Computed values

Within DFT-r2SCAN, Ti4MoSe4 (I4/m) is found to have a formation energy per atom of -1.12 eV/atom. Within r2SCAN+rVV10, Ba5InBr5 (C2/m) is found to have a solar absorptance of an opaque sample of 77 %, a visible light transmission (VLT) through a 10 nm film of 71 %, an energy width ΔE of the hyperbolic window of 0.00 eV and a ⟨ε_2^inter⟩ (800–2500 nm) of 7.4.